Simulation summary

| compound | space group | theory | result |
|---|---|---|---|
| KTlTcCl6 | P-31c | r2SCAN+rVV10 | largest spin moment within a sphere 2.05 μB |
| Nb4B | Pmmm | r2SCAN meta-GGA | volume 15.4 Å³/atom |
| vacancy-ordered double perovskite Cs2TcCl6 | Fm-3m | r2SCAN+rVV10 | energy above hull 0.0 meV/atom; cohesive energy 3.58 eV/atom; density 3.65 g/cm³ |
| ScTa$_2$Ir$_9$ | P4/mmm | r2SCAN meta-GGA | elastic constant (C11) 500 GPa; elastic constant (C12) 227 GPa; elastic constant (C13) 225 GPa; elastic constant (C33) 490 GPa; elastic constant (C44) 239 GPa; elastic constant (C66) 247 GPa |
| Sr3STe2 | I4/mmm | PET-MAD-S 1.6 (machine-learned potential) | formation energy -2.17 eV/atom |
| Ho$_{10}$In$_3$Bi$_3$ | P$\bar{6}$2m | r2SCAN+rVV10 | volume 28.0 Å³/atom |
| Na$_2$MgSi | P4/nmm | Boltzmann equation in r2SCAN+rVV10 | share of the lattice thermal conductivity that is tunnelling between modes at 300 K by the Boltzmann equation in r2SCAN 15.68 %; ratio of the best direction's lattice thermal conductivity to the worst's at 300 K by the Boltzmann equation in r2SCAN 1.28; lattice thermal conductivity in its worst direction at 300 K by the Boltzmann equation in r2SCAN 1.67 W/(m K); mean width of the phonons, as a share of their frequency, at 300 K by the Boltzmann equation in r2SCAN 3.69 %; mean lattice thermal conductivity at 300 K by the Boltzmann equation in r2SCAN 1.98 W/(m K) |
| Sr$_2$PuRuO$_6$ | P2$_1$/c | r2SCAN meta-GGA | sizes of spin moments (with spin-orbit coupling, Pu) 3.24 μB; sizes of spin moments (with spin-orbit coupling, Ru) 1.05 μB; net spin moment (with spin-orbit coupling) 1.85 μB per formula unit |